Within optB88-vdW, Cu₂Ni₃Ti [Imm2, #44] is found to have a volume of the unit cell (Z = 2) of 145.6 Å³. Within r2SCAN+rVV10, Be₃I₂Te₂ [I4̄2d, #122] is found to have a cell volume of 2895 Å³ and a number of atoms in the cell of 112. Within PET-MAD-S 1.6 (machine-learned potential), BiPd [P2₁/c, #14] is found to have a cell volume of 343.9 Å³, a number of atoms in the cell of 16 and a volume per atom of 21.50 Å³. Within r2SCAN+D3(BJ), CNNb₂ [Pm, #6] is found to have a cell volume (Z = 4) of 174.9 Å³ and a volume per atom of 10.93 Å³. BiCsHf₂O₆ [Pmc2₁, #26] was studied in DFT (PBEsol), where its volume of the unit cell (20 atoms) equals 292.2 Å³ and its volume per atom equals 14.61 Å³. In3GaBN5 [R3m] was studied in r2SCAN meta-GGA, where its volume of the unit cell (hexagonal axes, Z = 3) equals 386.5 Å³. Al₂La₂MgTi [C2/m, #12] was studied in r2SCAN meta-GGA, where its conventional cell volume (12 atoms) equals 292.1 Å³. Within r2SCAN+rVV10, SnTe₁₀Zr [Amm2, #38] is found to have a conventional cell volume (Z = 2) of 836.6 Å³.